{"compound": "ordered Mg0.5Zn0.5SnAs2", "space_group": "I-4, no. 82", "method": "r2SCAN + SOC", "spin-orbit splitting energy Δ_0 of the valence band [eV]": 0.30, "SOC-induced valence-band spin splitting [meV]": 1, "linear-in-k valence-band spin-splitting parameter [eV Å]": 0.10, "spin-splitting energy ΔE (CB) [meV]": 0.00, "linear spin-splitting coefficient of the conduction band [eV Å]": 0.09}
{"compound": "NaCl-type protactinium nitride", "method": "r2SCAN", "DOS at E_F with SOC [per eV per atom]": 0.56}
{"compound": "RhNi3As4Se4", "space_group": "P1, no. 1", "method": "r2SCAN", "E_form [eV/atom]": -0.39}
{"compound": "β-Al1.5In0.25Ga0.25O3/β-AlGaO3 on β-Ga2O3(010)", "method": "a dielectric-dependent hybrid + SOC", "conduction-band offset (second layer minus the first layer) [eV]": 0.137, "calculated E_g(first layer) [eV]": 6.176, "calculated E_g(second layer) [eV]": 6.116}
{"compound": "MnAg3S4", "space_group": "I-42m, no. 121", "method": "r2SCAN", "distance between the nearest manganese and sulfur atoms [Å]": 2.16, "distance between the nearest silver and sulfur atoms [Å]": 2.50}
{"compound": "NiVB", "space_group": "Cmcm, no. 63", "method": "r2SCAN", "elastic tensor component C11 [GPa]": 378, "elastic tensor component C12 [GPa]": 163, "elastic tensor component C13 [GPa]": 226, "elastic tensor component C22 [GPa]": 478, "elastic tensor component C23 [GPa]": 140, "elastic tensor component C33 [GPa]": 444}
{"compound": "CmS2", "space_group": "P21/c", "method": "r2SCAN", "density-of-states mass of conduction electrons [m_0]": 0.48, "conduction-band effective DOS at 300 K [cm⁻³]": 8.3e+18, "separation between the lowest conduction band and the next one of the same spin [eV]": 0.80, "hole effective mass [m_0]": 0.46, "m_dh* [m_0]": 1.6, "effective valence band density of states (300 K) [cm⁻³]": 5.3e+19}
{"compound": "Zn2CoSc", "space_group": "Cmcm, no. 63", "method": "r2SCAN", "remark": "With all its spins parallel, the crystal lies 8.8 meV per spin above this order in r2SCAN, which is far more than in the model. So its spins don't follow the model, and none of these values can be relied on", "mean combined spin moment of each Co atom and the polarization it induces [μ_B]": 0.88}
{"compound": "S-Te-Ge glass (27 at.% Te and 25 at.% Ge, balance S)", "method": "r2SCAN+rVV10", "remark": "a learned potential made the glass; its conductivities tend to be high", "k_min(300 K) in the Cahill-Pohl model [W m-1 K-1]": 0.27, "Cahill-Pohl minimum thermal conductivity at high temperature [W m-1 K-1]": 0.28, "longitudinal sound speed c_L [km/s]": 2.34, "transverse speed of sound [km/s]": 1.28}
{"compound": "Ba4AsPO", "space_group": "Cmcm, no. 63", "system": "electrons in the conduction band", "method": "r2SCAN + SOC", "remark": "The undoped crystal's own electrons and holes change the coefficient by 10 μV/K or more up to 10¹⁸ per cm³ at 900 K, and the second set's often at heavier doping and lower temperature too. Those values hang on the gap, and on giving electrons and holes the same relaxation time. r2SCAN usually makes a gap too narrow. HSE06 gives these bands a gap of 1.19 eV", "max. power factor/τ (T = 300 K) [×10¹⁰ W/(m K² s)]": 2.6, "max. power factor/τ (T = 600 K) [×10¹⁰ W/(m K² s)]": 6.8, "max. power factor/τ (T = 900 K) [×10¹⁰ W/(m K² s)]": 14}
{"compound": "Al3CuLa2", "space_group": "Cm, no. 8", "method": "rev-vdW-DF2", "calculated E_gap [eV]": 0.00}
{"compound": "SnO2 glass", "system": "interstitial Cl atom (Cl_i), avg. over sites", "method": "HSE06", "remark": "this method failed its lab check; a learned potential made the glass; often metastable", "(0/1+) donor level above the valence band [eV]": 2.41, "(0/1+) donor level below the conduction band [eV]": -0.10}